Simulation summary

Calculations on monoclinic AlPO₄ (P2₁, No. 4) with AFQMC on cohesion (with the RPA's size correction) yield an AFQMC atomization energy per atom of 5.88 eV per atom and a fraction of the cohesive energy due to electron correlation of 32 %.

With AFQMC on cohesion (with the RPA's size correction), we obtain for orthorhombic BaMgF₄ (Cmc2₁, No. 36) an AFQMC atomization energy per atom of 5.173 eV per atom and a fraction of the cohesive energy due to electron correlation of 24 %.